crystal, symmetry, method, remark, result
HfZr₂Ni₃PdAs₄, "Pm, No. 6", r2SCAN + spin-orbit coupling, "The undoped crystal's own electrons and holes change the coefficient by 10 μV/K or more up to 10²¹ per cm³ at 300 K, up to 10²¹ at 600 K and up to 10²¹ at 900 K, and the second set's often at heavier doping and lower temperature too. Those values, of which some even have their sign reversed, hang on the overlap, and on giving electrons and holes the same relaxation time. r2SCAN can close a real gap. HSE06 gives these bands no gap", "Seebeck coefficient S of the undoped material in its most conductive direction at 300 K 23 μV K⁻¹; Seebeck coefficient S of the undoped material in its most conductive direction at 600 K 33 μV K⁻¹; Seebeck coefficient S of the undoped material in its most conductive direction at 900 K 38 μV K⁻¹; S (undoped, second-best conducting axis, 300 K) -25 μV K⁻¹; S (undoped, second-best conducting axis, 600 K) -47 μV K⁻¹; S (undoped, second-best conducting axis, 900 K) -65 μV K⁻¹"
AgAsSeO₆, "P312, No. 149", r2SCAN + spin-orbit coupling, "The undoped crystal's own electrons and holes change the coefficient by 10 μV/K or more up to 10¹⁸ per cm³ at 600 K and up to 10¹⁹ at 900 K, and the second set's often at heavier doping and lower temperature too. Those values, of which some even have their sign reversed, hang on the gap, and on giving electrons and holes the same relaxation time. r2SCAN usually makes a gap too narrow. HSE06 gives these bands a gap of 1.97 eV", Seebeck coefficient along a at zero doping and T = 600 K -420 μV K⁻¹; Seebeck coefficient along a at zero doping and T = 900 K -290 μV K⁻¹; Seebeck tensor component Scc at 600 K without doping -142 μV K⁻¹; Seebeck tensor component Scc at 900 K without doping -88 μV K⁻¹
TiRuRhGa, F-43m, r2SCAN + spin-orbit coupling, "The undoped crystal's own electrons and holes change the coefficient by 10 μV/K or more up to 10²⁰ per cm³ at 300 K, up to 10²⁰ at 600 K and up to 10²⁰ at 900 K, and the second set's often at heavier doping and lower temperature too. Those values, of which some even have their sign reversed, hang on the overlap, and on giving electrons and holes the same relaxation time. HSE06 gives these bands a gap of 0.09 eV", intrinsic S at 300 K -39 μV K⁻¹; intrinsic S at 600 K -25 μV K⁻¹; intrinsic S at 900 K -9 μV K⁻¹
HgGa4Sb4Te, R3m, r2SCAN + spin-orbit coupling, "The undoped crystal's own electrons and holes change the coefficient by 10 μV/K or more up to 10¹⁸ per cm³ at 300 K, up to 10¹⁹ at 600 K and up to 10¹⁹ at 900 K, and the second set's often at heavier doping and lower temperature too. Those values, of which some even have their sign reversed, hang on the gap, and on giving electrons and holes the same relaxation time. r2SCAN can close a real gap. HSE06 gives these bands a gap of 0.34 eV", intrinsic S at 600 K -104 μV K⁻¹; intrinsic S at 900 K -163 μV K⁻¹
MgHgTe2, P-4m2, HSE06 + spin-orbit coupling, -, intrinsic S at 600 K -665 μV K⁻¹; intrinsic S at 900 K -432 μV K⁻¹
Ba₂LaAg₅Se₆, "C2/m, No. 12", r2SCAN + spin-orbit coupling, -, intrinsic S at 900 K -339 μV K⁻¹
Ag₂CdSiO₄, "I4̄, No. 82", r2SCAN + spin-orbit coupling, "The undoped crystal's own electrons and holes change the coefficient by 10 μV/K or more up to 10¹⁸ per cm³ at 300 K, up to 10¹⁹ at 600 K and up to 10²⁰ at 900 K, and the second set's often at heavier doping and lower temperature too. Those values, of which some even have their sign reversed, hang on the gap, and on giving electrons and holes the same relaxation time. r2SCAN usually makes a gap too narrow. HSE06 gives these bands a gap of 1.24 eV", intrinsic S at 300 K -264 μV K⁻¹; intrinsic S at 600 K -166 μV K⁻¹; intrinsic S at 900 K -145 μV K⁻¹
CdAlSbSe, "R3m, No. 160", r2SCAN + spin-orbit coupling, "The undoped crystal's own electrons and holes change the coefficient by 10 μV/K or more up to 10¹⁸ per cm³ at 900 K, and the second set's often at heavier doping and lower temperature too. Those values hang on the gap, and on giving electrons and holes the same relaxation time. r2SCAN usually makes a gap too narrow. HSE06 gives these bands a gap of 1.06 eV", Seebeck coefficient along a at zero doping and T = 600 K -91 μV K⁻¹; Seebeck coefficient along a at zero doping and T = 900 K -81 μV K⁻¹; Seebeck tensor component Scc at 600 K without doping -679 μV K⁻¹; Seebeck tensor component Scc at 900 K without doping -491 μV K⁻¹
CdIn₂SiAs₄, "I4̄2m, No. 121", r2SCAN + spin-orbit coupling, "The undoped crystal's own electrons and holes change the coefficient by 10 μV/K or more up to 10¹⁹ per cm³ at 900 K, and the second set's often at heavier doping and lower temperature too. Those values hang on the gap, and on giving electrons and holes the same relaxation time. r2SCAN usually makes a gap too narrow. HSE06 gives these bands a gap of 0.94 eV", Seebeck coefficient along a at zero doping and T = 600 K -397 μV K⁻¹; Seebeck coefficient along a at zero doping and T = 900 K -259 μV K⁻¹; Seebeck tensor component Scc at 600 K without doping -368 μV K⁻¹; Seebeck tensor component Scc at 900 K without doping -230 μV K⁻¹
C15b MgCu₄Sn, -, HSE06 + spin-orbit coupling, -, intrinsic S at 300 K 6 μV K⁻¹; intrinsic S at 600 K 11 μV K⁻¹; intrinsic S at 900 K 17 μV K⁻¹
ZnSnAsP, "Cc, No. 9", HSE06 + spin-orbit coupling, -, "Seebeck coefficient S of the undoped material in its most conductive direction at 600 K -463 μV K⁻¹; Seebeck coefficient S of the undoped material in its most conductive direction at 900 K -298 μV K⁻¹; S (undoped, second-best conducting axis, 600 K) -672 μV K⁻¹; S (undoped, second-best conducting axis, 900 K) -411 μV K⁻¹; thermoelectric power of the undoped crystal along its least conducting principal axis at 600 K -760 μV K⁻¹; thermoelectric power of the undoped crystal along its least conducting principal axis at 900 K -465 μV K⁻¹"
BaAu₂SnSeS₃, "P1, No. 1", r2SCAN + spin-orbit coupling, "The undoped crystal's own electrons and holes change the coefficient by 10 μV/K or more up to 10¹⁸ per cm³ at 900 K, and the second set's often at heavier doping and lower temperature too. Those values hang on the gap, and on giving electrons and holes the same relaxation time. r2SCAN usually makes a gap too narrow. HSE06 gives these bands a gap of 1.42 eV", "Seebeck coefficient S of the undoped material in its most conductive direction at 600 K 203 μV K⁻¹; Seebeck coefficient S of the undoped material in its most conductive direction at 900 K 242 μV K⁻¹; S (undoped, second-best conducting axis, 600 K) -465 μV K⁻¹; S (undoped, second-best conducting axis, 900 K) 51 μV K⁻¹; thermoelectric power of the undoped crystal along its least conducting principal axis at 600 K -180 μV K⁻¹; thermoelectric power of the undoped crystal along its least conducting principal axis at 900 K -363 μV K⁻¹"
silver bismuth sulfide (AgBiS₂), "R3̄m, No. 166", r2SCAN + spin-orbit coupling, "The undoped crystal's own electrons and holes change the coefficient by 10 μV/K or more up to 10¹⁹ per cm³ at 600 K and up to 10²⁰ at 900 K, and the second set's often at heavier doping and lower temperature too. Those values hang on the gap, and on giving electrons and holes the same relaxation time. r2SCAN usually makes a gap too narrow. HSE06 gives these bands a gap of 0.67 eV", Seebeck coefficient along a at zero doping and T = 300 K -84 μV K⁻¹; Seebeck coefficient along a at zero doping and T = 600 K 24 μV K⁻¹; Seebeck coefficient along a at zero doping and T = 900 K 70 μV K⁻¹; Seebeck tensor component Scc at 300 K without doping 751 μV K⁻¹; Seebeck tensor component Scc at 600 K without doping 564 μV K⁻¹; Seebeck tensor component Scc at 900 K without doping 450 μV K⁻¹
BaLaAuSeS₂, "Cmcm, No. 63", r2SCAN + spin-orbit coupling, -, "Seebeck coefficient along a at zero doping and T = 900 K -414 μV K⁻¹; Sb (undoped, 900 K) -785 μV K⁻¹"
skutterudite IrP3, Im-3, r2SCAN + spin-orbit coupling, "The undoped crystal's own electrons and holes change the coefficient by 10 μV/K or more up to 10¹⁸ per cm³ at 600 K and up to 10¹⁹ at 900 K, and the second set's often at heavier doping and lower temperature too. Those values hang on the gap, and on giving electrons and holes the same relaxation time. r2SCAN usually makes a gap too narrow. HSE06 gives these bands a gap of 0.78 eV", intrinsic S at 300 K 367 μV K⁻¹; intrinsic S at 600 K 185 μV K⁻¹; intrinsic S at 900 K 129 μV K⁻¹
Ag₂HgSiTe₂Se₂, "C2, No. 5", HSE06 + spin-orbit coupling, -, "Seebeck coefficient S of the undoped material in its most conductive direction at 600 K -342 μV K⁻¹; Seebeck coefficient S of the undoped material in its most conductive direction at 900 K -343 μV K⁻¹; S (undoped, second-best conducting axis, 600 K) -441 μV K⁻¹; S (undoped, second-best conducting axis, 900 K) -320 μV K⁻¹; thermoelectric power of the undoped crystal along its least conducting principal axis at 600 K -583 μV K⁻¹; thermoelectric power of the undoped crystal along its least conducting principal axis at 900 K -324 μV K⁻¹"
anti-Ruddlesden-Popper Ca4Sb2O, I4/mmm, HSE06 + spin-orbit coupling, -, intrinsic S at 900 K -150 μV K⁻¹
BaIn₂As₂, "P2/m, No. 10", r2SCAN + spin-orbit coupling, "The undoped crystal's own electrons and holes change the coefficient by 10 μV/K or more up to 10¹⁸ per cm³ at 600 K and up to 10¹⁹ at 900 K, and the second set's often at heavier doping and lower temperature too. Those values hang on the gap, and on giving electrons and holes the same relaxation time. r2SCAN usually makes a gap too narrow. HSE06 gives these bands a gap of 0.67 eV", thermoelectric power of the undoped crystal along its least conducting principal axis at 300 K -508 μV K⁻¹; thermoelectric power of the undoped crystal along its least conducting principal axis at 600 K -274 μV K⁻¹; thermoelectric power of the undoped crystal along its least conducting principal axis at 900 K -206 μV K⁻¹
RhSbAs, "P2₁/c, No. 14", HSE06 + spin-orbit coupling, -, "Seebeck coefficient S of the undoped material in its most conductive direction at 300 K 56 μV K⁻¹; Seebeck coefficient S of the undoped material in its most conductive direction at 600 K 93 μV K⁻¹; Seebeck coefficient S of the undoped material in its most conductive direction at 900 K 102 μV K⁻¹; S (undoped, second-best conducting axis, 300 K) 453 μV K⁻¹; S (undoped, second-best conducting axis, 600 K) 249 μV K⁻¹; S (undoped, second-best conducting axis, 900 K) 182 μV K⁻¹"
BiRuTe, "P2₁/c, No. 14", r2SCAN + spin-orbit coupling, "The undoped crystal's own electrons and holes change the coefficient by 10 μV/K or more up to 10¹⁹ per cm³ at 600 K and up to 10²⁰ at 900 K, and the second set's often at heavier doping and lower temperature too. Those values, of which some even have their sign reversed, hang on the gap, and on giving electrons and holes the same relaxation time. r2SCAN usually makes a gap too narrow. HSE06 gives these bands a gap of 0.76 eV", intrinsic S at 300 K -4 μV K⁻¹; intrinsic S at 600 K -54 μV K⁻¹; intrinsic S at 900 K -63 μV K⁻¹
TmAuGe, P63mc, r2SCAN + spin-orbit coupling, "The undoped crystal's own electrons and holes change the coefficient by 10 μV/K or more up to 10²⁰ per cm³ at 300 K, up to 10²⁰ at 600 K and up to 10²⁰ at 900 K, and the second set's often at heavier doping and lower temperature too. Those values, of which some even have their sign reversed, hang on the overlap, and on giving electrons and holes the same relaxation time. r2SCAN can close a real gap", Seebeck coefficient along a at zero doping and T = 300 K -37 μV K⁻¹; Seebeck coefficient along a at zero doping and T = 600 K -33 μV K⁻¹; Seebeck coefficient along a at zero doping and T = 900 K -24 μV K⁻¹; Seebeck tensor component Scc at 300 K without doping -51 μV K⁻¹; Seebeck tensor component Scc at 600 K without doping -65 μV K⁻¹; Seebeck tensor component Scc at 900 K without doping -57 μV K⁻¹
ZrTe3, P21/m, HSE06 + spin-orbit coupling, -, "Seebeck coefficient S of the undoped material in its most conductive direction at 300 K -27 μV K⁻¹; Seebeck coefficient S of the undoped material in its most conductive direction at 600 K -51 μV K⁻¹; Seebeck coefficient S of the undoped material in its most conductive direction at 900 K -68 μV K⁻¹; S (undoped, second-best conducting axis, 300 K) 6 μV K⁻¹; S (undoped, second-best conducting axis, 600 K) 17 μV K⁻¹; S (undoped, second-best conducting axis, 900 K) 30 μV K⁻¹"
TlSe-type InGaTe2, I4/mcm, HSE06 + spin-orbit coupling, -, Seebeck coefficient along a at zero doping and T = 300 K 91 μV K⁻¹; Seebeck coefficient along a at zero doping and T = 600 K 57 μV K⁻¹; Seebeck coefficient along a at zero doping and T = 900 K 34 μV K⁻¹; Seebeck tensor component Scc at 300 K without doping -112 μV K⁻¹; Seebeck tensor component Scc at 600 K without doping -170 μV K⁻¹; Seebeck tensor component Scc at 900 K without doping -193 μV K⁻¹
ThReB₄, "Cmmm, No. 65", HSE06 + spin-orbit coupling, -, Seebeck tensor component Scc at 300 K without doping -5 μV K⁻¹; Seebeck tensor component Scc at 600 K without doping -10 μV K⁻¹; Seebeck tensor component Scc at 900 K without doping -15 μV K⁻¹